Computed values

CeNI (space group P4/nmm)
functional: rVV10
a-axis lattice constant: 4.049 angstrom
unit cell dimension c: 9.195 angstrom
D_calc: 6.191 g/cm^3
mean distance to the closest neighbouring atom: 2.701 angstrom